Calculated properties

CuHo3SiSe7 (space group P6_3, #173) was studied in DFT (r2SCAN), where its minimum silicon–selenium bond distance d_min equals 2.26 Å, its minimum copper–selenium bond distance d_min equals 2.34 Å and its minimum holmium–selenium bond distance d_min equals 2.84 Å.
Within r2SCAN+rVV10, Tl4OTe (space group P2_1/m, #11) is found to have a small-sphere absorption in water over the 400–700 nm range of 8.9 μm²/μm³ and a small-sphere absorption in water over the 700–1350 nm range of 1.6 μm²/μm³.
h-InMnO3 (space group P6_3cm, #185) was studied in r2SCAN+U, where its K/G equals 2.69, its longitudinal sound velocity v_L equals 6.65 km/s, its shear wave velocity equals 3.32 km/s, its Debye velocity equals 3.72 km/s, its Debye temperature equals 490 K and its κ_min equals 1.4 W m⁻¹ K⁻¹.
Al2IrNiMn4 (space group P-4m2, #115) was studied in DFT (r2SCAN), where its wavelength of the dip in reflectivity equals 540 nm and its reflectivity at the dip equals 44 %.
perovskite CrDyO3 was studied in r2SCAN+U, where its elastic stiffness C44 equals 94.2 GPa, its elastic stiffness C55 equals 123 GPa and its elastic stiffness C66 equals 125 GPa.
Au9AgMg2 (space group P4/mmm, #123) was studied in DFT (r2SCAN), where its density of states at the Fermi level with spin-orbit coupling equals 0.30 per eV per atom.
OsCsF6 (space group R-3m, #166) was studied in r2SCAN+SOC, where its magnetic anisotropy energy density equals -4.47 MJ/m³ and its magnetocrystalline anisotropy (MCA) equals -4.2 meV per magnetic atom.
Within DFT (r2SCAN), Ti8ON4 (space group P-4m2) is found to have a √⟨u²⟩ per Cartesian component for Ti at 298 K of 0.067 Å, a √⟨u²⟩ per Cartesian component for O at 298 K of 0.067 Å and a √⟨u²⟩ per Cartesian component for N at 298 K of 0.062 Å.